DFT results

## V15IrB16 (Pmm2, #25)
r²SCAN results
mass density: 6.49 g cm⁻³
energy relative to competing phases: 30 meV/atom
atomisation energy per atom: 6.37 eV atom⁻¹
electronic DOS g(E_F): 0.39 per eV per atom